Task: estimate the r2SCAN result for Mg2CdZn2S5 (I-4m2) (remark: signs depend on the cell's orientation).
Answer: SHG tensor component d31 -5.91 pm/V